Calculated properties

When monolayer PtTeSe stacked on monolayer WSeS is calculated with r2SCAN+rVV10 with HSE06 band edges (remark: this method failed a lab check: barrier for holes), the VBO (WSeS − PtTeSe) is -0.265 eV.
When monolayer HfSSe stacked on monolayer PtTeS is calculated with r2SCAN+rVV10 with HSE06 band edges (remark: this method failed a lab check: barrier for holes), the VBO (PtTeS − HfSSe) is -0.246 eV.
We ran r2SCAN+rVV10 with HSE06 band edges on monolayer PtSSe stacked on monolayer WS$_{2}$ (remark: this method failed a lab check: barrier for holes) and found that its VBO (WS$_{2}$ − PtSSe) is 0.163 eV.
When monolayer PtTe$_{2}$ stacked on monolayer Mo$_{0.5}$W$_{0.5}$Se$_{2}$ is calculated with r2SCAN+rVV10 with HSE06 band edges (remark: this method failed a lab check: barrier for holes), the VBO (Mo$_{0.5}$W$_{0.5}$Se$_{2}$ − PtTe$_{2}$) is -0.889 eV.
We ran r2SCAN+rVV10 with HSE06 band edges on CdI2 on PtO2 (remark: this method failed a lab check: barrier for holes) and found that its VBO (PtO$_{2}$ − CdI$_{2}$) is -1.48 eV.
We ran r2SCAN+rVV10 with HSE06 band edges on monolayer MoSeTe stacked on monolayer CdI$_{2}$ (remark: this method failed a lab check: barrier for holes) and found that its VBO (CdI$_{2}$ − MoSeTe) is -1.686 eV.
When monolayer WSeTe stacked on monolayer Mo$_{0.75}$W$_{0.25}$Te$_{2}$ is calculated with r2SCAN+rVV10 with HSE06 band edges (remark: this method failed a lab check: barrier for holes), the VBO (Mo$_{0.75}$W$_{0.25}$Te$_{2}$ − WSeTe) is -0.298 eV.
We ran r2SCAN+rVV10 with HSE06 band edges on monolayer Mo$_{0.5}$W$_{0.5}$S$_{2}$ stacked on monolayer WSi$_{2}$N$_{4}$ (remark: this method failed a lab check: barrier for holes) and found that its VBO (WSi$_{2}$N$_{4}$ − Mo$_{0.5}$W$_{0.5}$S$_{2}$) is 0.372 eV.
We ran r2SCAN+rVV10 with HSE06 band edges on monolayer SnO stacked on monolayer MoTeS (remark: this method failed a lab check: barrier for holes) and found that its VBO (MoTeS − SnO) is 0.0866 eV.